## RuRh5B4 (space group C2/m)
r2SCAN results
permittivity at 633 nm (ε1): -5.4
permittivity at 633 nm (ε2): 18

## Y2Ag2Sn (space group P4/mbm)
r2SCAN results
permittivity at 633 nm (ε1): 3.5
permittivity at 633 nm (ε2): 18

## Sr₂RhPd₃Sb₄ (space group P-4m2)
r2SCAN results
permittivity at 633 nm (ε1): -5.1
permittivity at 633 nm (ε2): 9.0

## La₂Ni₃As₄ (space group P-4m2)
r2SCAN results
permittivity at 633 nm (ε1): 0.18
permittivity at 633 nm (ε2): 14

## ordered Hf₀.₇₅Zr₀.₂₅Pt (space group Pm)
r2SCAN results
permittivity at 633 nm (ε1): 6.4
permittivity at 633 nm (ε2): 19

## Sr₂Ni₃CuGe₂ (space group P3m1)
r2SCAN results
permittivity at 633 nm (ε1): -2.5
permittivity at 633 nm (ε2): 9.2

## TiAl₃ (space group I4/mmm)
r2SCAN results
permittivity at 633 nm (ε1): 8.8
permittivity at 633 nm (ε2): 26

## AgHg₂GaSe₄ (space group I-42m)
r²SCAN+rVV10 results
permittivity at 633 nm (ε1): 11
permittivity at 633 nm (ε2): 4.4

## Mg3In2 (space group R-3m)
r2SCAN results
permittivity at 633 nm (ε1): -29
permittivity at 633 nm (ε2): 18

## Ag₄Te₃ (space group Fd-3m)
r²SCAN+rVV10 results
permittivity at 633 nm (ε1): -0.24
permittivity at 633 nm (ε2): 0.69

## BaHg₂ (space group P6/mmm)
r2SCAN results
permittivity at 633 nm (ε1): -6.5
permittivity at 633 nm (ε2): 11

## Sr₂Pd₂Sb (space group C2/c)
r²SCAN+rVV10 results
permittivity at 633 nm (ε1): 1.4
permittivity at 633 nm (ε2): 13